Simulation summary

compound  space group  method  result
BaCa3Pt  #107  r2SCAN+rVV10  interband ε2 (0.5 eV) 50; interband ε2 (0.75 eV) 50; interband ε2 (1 eV) 37; interband ε2 (1.25 eV) 27; interband ε2 (1.5 eV) 15; interband ε2 (2 eV) 7.3
Sc4Pd2Zn5  #10  DFT-r2SCAN  interband ε2 (0.5 eV) 123; interband ε2 (0.75 eV) 59; interband ε2 (1 eV) 39; interband ε2 (1.25 eV) 28; interband ε2 (1.5 eV) 21; interband ε2 (2 eV) 12
Sc4MgRhGa2  R-3m  DFT-r2SCAN  interband ε2 (0.5 eV) 41; interband ε2 (0.75 eV) 36; interband ε2 (1 eV) 25; interband ε2 (1.25 eV) 21; interband ε2 (1.5 eV) 20; interband ε2 (2 eV) 21
Ba2SrPd  #71  r2SCAN+rVV10  interband ε2 (0.5 eV) 45; interband ε2 (0.75 eV) 34; interband ε2 (1 eV) 27; interband ε2 (1.25 eV) 18; interband ε2 (1.5 eV) 15; interband ε2 (2 eV) 8.6
Nb2PtSn  #123  DFT-r2SCAN  interband ε2 (3 eV) 12; interband ε2 (5 eV) 12
Sc3Cu8  C2/m  DFT-r2SCAN  interband ε2 (0.5 eV) 53; interband ε2 (0.75 eV) 42; interband ε2 (1 eV) 41; interband ε2 (1.25 eV) 26; interband ε2 (1.5 eV) 20; interband ε2 (2 eV) 14
Rh2Ga  #62  DFT-r2SCAN  interband ε2 (0.5 eV) 84; interband ε2 (0.75 eV) 66; interband ε2 (1 eV) 52; interband ε2 (1.25 eV) 44; interband ε2 (1.5 eV) 44; interband ε2 (2 eV) 32
NiPdPtSn  #129  DFT-r2SCAN  interband ε2 (3 eV) 10; interband ε2 (5 eV) 7.2
Pd4PtBi2  #12  DFT-r2SCAN  interband ε2 (3 eV) 11; interband ε2 (5 eV) 7.2
BaPd5As3  #63  DFT-r2SCAN  interband ε2 (3 eV) 8.3; interband ε2 (5 eV) 6.2
Au4GaGe  P4/mmm  DFT-r2SCAN  interband ε2 (3 eV) 8.0; interband ε2 (5 eV) 5.0
La2Ni5Ga3  #72  DFT-r2SCAN  interband ε2 (0.5 eV) 85; interband ε2 (0.75 eV) 56; interband ε2 (1 eV) 45; interband ε2 (1.25 eV) 33; interband ε2 (1.5 eV) 28; interband ε2 (2 eV) 18